{"compound": "silver copper manganese oxide (Ag3Cu3Mn2O10)", "space_group": "#12", "method": "r²SCAN+U", "volume of the conventional unit cell [Å³]": 449.3, "number of formula units Z": 2, "volume per atom [Å³]": 12.48}
{"compound": "V2CP2", "space_group": "C2/m", "method": "rVV10", "cell volume V [Å³]": 119.2, "number of formula units Z": 2, "volume per atom [Å³]": 11.92}